We ran r2SCAN+rVV10 on Re4O9Cl8 [P-1] and found that its energy above the ground-state hull is 15 meV per atom, its crystal binding energy relative to isolated atoms is 4.56 eV per atom, its density is 4.51 g/cm3 and its formation energy E_f calculated with spin–orbit coupling (SOC) is -1.303 eV per atom.

When AlCr3Se8Zn2 [R-3m] is calculated with r²SCAN, the energy above the ground-state hull is 6 meV per atom, the crystal binding energy relative to isolated atoms is 3.55 eV per atom and the density is 5.35 g/cm3.

We ran r2SCAN+U on Cu2MnO6Pa [P1] and found that its energy above the ground-state hull is 127 meV per atom, its density is 7.22 g/cm3 and its formation energy E_f calculated with spin–orbit coupling (SOC) is -2.100 eV per atom.

When Cl8K3MnNa3 [R-3m] is calculated with r2SCAN+U+rVV10, the energy above the ground-state hull is 34 meV per atom and the density is 2.19 g/cm3.

When O2Pr2S [P-3m1] is calculated with r²SCAN (remark: 4f levels left out), the energy above the ground-state hull is 0.0 meV per atom and the density is 5.97 g/cm3. As measured, it has a density of 6.16 g/cm³ (hexagonal).

We ran r2SCAN+rVV10 on AgCl5LaTl [C2/c] and found that its energy above the ground-state hull is 108 meV per atom, its crystal binding energy relative to isolated atoms is 3.85 eV per atom, its density is 4.37 g/cm3 and its formation energy E_f calculated with spin–orbit coupling (SOC) is -1.789 eV per atom.

When Br4GaHg2K [Fddd] is calculated with r2SCAN+rVV10, the energy above the ground-state hull is 152 meV per atom, the crystal binding energy relative to isolated atoms is 2.28 eV per atom, the density is 4.61 g/cm3 and the formation energy E_f calculated with spin–orbit coupling (SOC) is -0.836 eV per atom.

When C11H14N4O5 [P-1] is calculated with r2SCAN+rVV10, the energy above the ground-state hull is 147 meV per atom, the crystal binding energy relative to isolated atoms is 4.86 eV per atom and the density is 1.63 g/cm3.

We ran r²SCAN on Cl18K2Nb6Zr [R-3] and found that its energy above the ground-state hull is 31 meV per atom, its crystal binding energy relative to isolated atoms is 4.27 eV per atom and its density is 3.56 g/cm3.

We ran r²SCAN on β-AlBaF5 and found that its energy above the ground-state hull is 0.0 meV per atom, its crystal binding energy relative to isolated atoms is 5.50 eV per atom and its density is 4.54 g/cm3. As measured, AlBaF5 (α, orthorhombic, P212121) has a density of 4.53 g/cm³ (powder).

When Br4CuLi2 [C2/m] is calculated with r²SCAN, the energy above the ground-state hull is 22 meV per atom, the crystal binding energy relative to isolated atoms is 2.93 eV per atom and the density is 4.07 g/cm3.

We ran r²SCAN on Ac2LiO6Ru [P21/c] and found that its energy above the ground-state hull is 0.0 meV per atom, its crystal binding energy relative to isolated atoms is 5.92 eV per atom, its density is 8.65 g/cm3 and its formation energy E_f calculated with spin–orbit coupling (SOC) is -2.715 eV per atom.

When HfZr3O8 [I-42m] is calculated with r²SCAN, the energy above the ground-state hull is 32 meV per atom, the crystal binding energy relative to isolated atoms is 7.57 eV per atom, the density is 7.14 g/cm3 and the formation energy E_f calculated with spin–orbit coupling (SOC) is -3.723 eV per atom.

We ran r2SCAN+U on AsCu2O7V [Cm] and found that its energy above the ground-state hull is 9 meV per atom and its density is 4.44 g/cm3.

We ran r2SCAN+rVV10 on CsLiMgS2 [I-4m2] and found that its energy above the ground-state hull is 0.0 meV per atom, its crystal binding energy relative to isolated atoms is 3.69 eV per atom and its density is 3.11 g/cm3.

We ran r²SCAN on BrF3KSb [P-1] and found that its energy above the ground-state hull is 0.0 meV per atom, its crystal binding energy relative to isolated atoms is 3.59 eV per atom, its density is 3.96 g/cm3 and its formation energy E_f calculated with spin–orbit coupling (SOC) is -2.353 eV per atom.

We ran r2SCAN+rVV10 on AlBi2K3 [Ibam] and found that its energy above the ground-state hull is 0.0 meV per atom, its crystal binding energy relative to isolated atoms is 2.39 eV per atom, its density is 3.98 g/cm3 and its formation energy E_f calculated with spin–orbit coupling (SOC) is -0.438 eV per atom.

We ran r2SCAN+rVV10 on BF6InSr [P1] and found that its energy above the ground-state hull is 127 meV per atom, its crystal binding energy relative to isolated atoms is 4.97 eV per atom and its density is 3.60 g/cm3.

We ran r2SCAN+rVV10 on TlLaSnBr6 [P-31c] and found that its energy above the ground-state hull is 81 meV per atom, its crystal binding energy relative to isolated atoms is 3.55 eV per atom, its density is 4.56 g/cm3 and its formation energy E_f calculated with spin–orbit coupling (SOC) is -1.422 eV per atom.

When K(HF)2(AsF6) [C2/m] is calculated with r²SCAN, the energy above the ground-state hull is 31 meV per atom, the crystal binding energy relative to isolated atoms is 3.57 eV per atom and the density is 2.71 g/cm3.

We ran r2SCAN+rVV10 on C9H15GdO12 [Cc] and found that its energy above the ground-state hull is 69 meV per atom, its crystal binding energy relative to isolated atoms is 4.90 eV per atom and its density is 2.58 g/cm3.

We ran r²SCAN on O6RaRu2 [P-31m] and found that its energy above the ground-state hull is 0.0 meV per atom, its crystal binding energy relative to isolated atoms is 5.09 eV per atom, its density is 6.24 g/cm3 and its formation energy E_f calculated with spin–orbit coupling (SOC) is -1.637 eV per atom.

When Fr2KYCl6 [Fm-3m] is calculated with r2SCAN+rVV10, the energy above the ground-state hull is 0.0 meV per atom, the density is 3.81 g/cm3 and the formation energy E_f calculated with spin–orbit coupling (SOC) is -2.527 eV per atom.

We ran r²SCAN on Li8O6Pu [R-3] and found that its energy above the ground-state hull is 16 meV per atom, its crystal binding energy relative to isolated atoms is 4.48 eV per atom, its density is 4.59 g/cm3 and its formation energy E_f calculated with spin–orbit coupling (SOC) is -2.298 eV per atom. Experimentally, it has a density of 4.42 g/cm³ (hexagonal).